Computed values

Formula, Space group, Method, Result
Zn₂TiSnO₆, C2/m, rigid-ion Morse (force field), unit-cell volume 241.7 Å³; number of formula units Z 2
YSc4N5, R-3m, r2SCAN, unit-cell volume (hexagonal axes) 360.5 Å³; number of atoms in the cell 30